AMSET without the carriers' screening of phonons (r2SCAN's bands fitted to HSE06's, with spin-orbit coupling) gives TlCuHfS$_3$ (#62) an AMSET-calculated electron mobility μ$_e$ at 900 K of 2 cm²/Vs, a maximum n-type power factor at 900 K (AMSET) of 6.2 μW/(cm K²), an AMSET thermopower at n = 10¹⁹ cm⁻³ and T = 900 K of -519 uV/K, a peak dimensionless figure of merit for electron carriers at 900 K with an assumed phonon thermal conductivity κ$_{ph}$ of 0.44, an AMSET-calculated n-type mobility at 900 K along the axis with the second-highest mobility of 0.0 cm²/Vs and a Fröhlich scattering rate for electrons in the pristine material at 900 K of 688.1 per ps.
AMSET without the carriers' screening of phonons (r2SCAN's bands fitted to HSE06's, with spin-orbit coupling) predicts that Ra$_2$CaWO$_6$ (#225) (temperature: 900, bands: hse06, carriers: electrons, doping: 19) has an AMSET-calculated electron mobility μ$_e$ at 900 K of 2 cm²/Vs, an AMSET-calculated n-type mobility at 900 K along the axis with the second-highest mobility of 2 cm²/Vs, a Fröhlich scattering fraction for electrons in the impurity-free crystal at 900 K of 100 %, a Fröhlich scattering rate for electrons in the pristine material at 900 K of 849.6 per ps, an electron mobility at n = 10¹⁹ cm⁻³ and 900 K (AMSET) of 2 cm²/Vs and an electron conductivity σ$_n$ at 900 K (10¹⁹ electrons/cm³, AMSET) of 3 S/cm.
AMSET without the carriers' screening of phonons (r2SCAN's bands fitted to HSE06's, with spin-orbit coupling) gives ScGaO$_3$ (#62) an AMSET-calculated electron mobility μ$_e$ at 900 K of 6 cm²/Vs, a maximum n-type power factor at 900 K (AMSET) of 1.5 μW/(cm K²), an AMSET thermopower at n = 10¹⁹ cm⁻³ and T = 900 K of -325 uV/K, a peak dimensionless figure of merit for electron carriers at 900 K with an assumed phonon thermal conductivity κ$_{ph}$ of 0.13, an AMSET-calculated n-type mobility at 900 K along the axis with the second-highest mobility of 6 cm²/Vs and a Fröhlich scattering rate for electrons in the pristine material at 900 K of 484.8 per ps.
AMSET without the carriers' screening of phonons (r2SCAN's bands fitted to HSE06's, with spin-orbit coupling) gives HgZnS$_2$ (#160) an AMSET-calculated electron mobility μ$_e$ at 900 K of 57 cm²/Vs, a maximum n-type power factor at 900 K (AMSET) of 3.8 μW/(cm K²), an AMSET thermopower at n = 10¹⁹ cm⁻³ and T = 900 K of -204 uV/K, a peak dimensionless figure of merit for electron carriers at 900 K with an assumed phonon thermal conductivity κ$_{ph}$ of 0.27, an AMSET-calculated n-type mobility at 900 K along the axis with the second-highest mobility of 56 cm²/Vs and a Fröhlich scattering rate for electrons in the pristine material at 900 K of 174.7 per ps.